Simulation summary

- Ca2Fe2O5 (space group Pnma): r2SCANh unit cell volume (36 atoms) 442.8 Å³
- VZn3Ga3 intermetallic (space group R-3m): GAM unit cell volume (hexagonal axes) 344.5 Å³, number of atoms in the cell 21, volume per atom 16.40 Å³
- Pd4Ag3 intermetallic (space group Immm): revTPSS unit cell volume (Z = 2) 215.0 Å³, volume per atom 15.36 Å³
- Mn3Ni intermetallic (space group I4/mmm): PET-OMat-S (machine-learned potential) unit cell volume (16 atoms) 181.4 Å³
- yttrium sulfide Y2S (space group P63mc): HSE06 unit cell volume 155.5 Å³, number of atoms in the cell 6
- Ag4Pd (space group Ccce): PBEsol unit cell volume 361.4 Å³, number of formula units Z 4
- Ca2CuAu3Ge4 (space group P-4m2): r2SCAN unit cell volume (Z = 1) 197.7 Å³, volume per atom 19.77 Å³
- Br6 Ge1 Pm1 Tl1 (space group P312): r2SCAN+rVV10 unit cell volume (Z = 1) 318.8 Å³
- yttrium scandium titanium boride YSc2Ti3B12 (space group P6/mmm): r2SCAN unit cell volume (18 atoms) 172.4 Å³
- A15 Mo3Sn (space group Pm-3n): PBEsol unit cell volume 130.0 Å³, number of formula units Z 2
- AgSbO3 (space group Pnn2): r2SCAN unit cell volume 821.4 Å³, number of atoms in the cell 60, volume per atom 13.69 Å³
- ZrTiIr intermetallic (space group Imma): r2SCAN unit cell volume (Z = 4) 210.0 Å³
- Ag2 Cl6 Na1 Sb1 (space group R3): r2SCAN+rVV10 unit cell volume (hexagonal axes) 749.7 Å³, number of atoms in the cell 30, volume per atom 24.99 Å³
- hafnium aluminum silicide Hf2AlSi (space group Amm2): r2SCAN unit cell volume (Z = 2) 143.8 Å³
- Cd1 Se1 Sn1 Te1 (space group P63mc): LDA unit cell volume 243.7 Å³, number of atoms in the cell 8
- rubidium potassium plutonium oxide RbKPuO4 (space group Cmcm): r2SCAN+U unit cell volume (Z = 4) 506.2 Å³
- CsCl-type TbMg: r2SCAN unit cell volume (2 atoms) 54.98 Å³
- sodium strontium titanium oxide Na2SrTiO4 (space group I-4): r2SCANh unit cell volume 261.4 Å³, number of atoms in the cell 16, volume per atom 16.34 Å³
- samarium palladium oxide Sm4PdO7 (space group P-1): r2SCAN unit cell volume 345.4 Å³, number of atoms in the cell 24
- radium strontium titanium oxide RaSr3Ti4O12 (space group P4/mmm): r2SCAN unit cell volume 245.4 Å³, number of atoms in the cell 20
- Ag4In5 intermetallic (space group C2/m): PBEsol unit cell volume 385.4 Å³, number of atoms in the cell 18
- ordered Zr4Zn0.5Cd0.5Ga (space group P422): PET-OMAD-S (machine-learned potential) unit cell volume (12 atoms) 241.5 Å³, volume per atom 20.12 Å³
- lithium manganese nitride Li6MnN4 (space group P-43m): r2SCAN unit cell volume 110.6 Å³, number of atoms in the cell 11
- As1 B6 N3 P2 (space group P31m): PBEsol unit cell volume (12 atoms) 107.9 Å³